First-principles data

BaCa2Zn2CdSn (R3m) by SG4 => unit cell volume (hexagonal axes) 594.0 Å³, number of atoms in the cell 21
rhombohedral LaLu₂AlO₆ (R3) by SevenNet-0 (machine-learned potential) => unit cell volume (hexagonal axes, Z = 3) 397.8 Å³
hexagonal NaSrP (P6̄2m) by LAK => unit cell volume 228.2 Å³, number of atoms in the cell 9
orthorhombic Y₂Ag₂Te (Amm2) by MACE-MPA-0 (machine-learned potential) => unit cell volume (10 atoms) 269.3 Å³
rhombohedral Mg₃Rh₃Ge (R3̄m) by LAK => unit cell volume (hexagonal axes) 347.1 Å³, number of formula units Z 3, volume per atom 16.53 Å³
trigonal ScGa₃Al₂ (P3̄m1) by DFT-r2SCAN => unit cell volume 203.0 Å³, number of atoms in the cell 12
rhombohedral Tm₂Ni₈Be₉ (R3̄m) by DFT-PBE => unit cell volume (hexagonal axes) 619.0 Å³, number of atoms in the cell 57
tetragonal In₂GeTe (I4̄2d) by DFT-HSE06 => unit cell volume (Z = 4) 524.2 Å³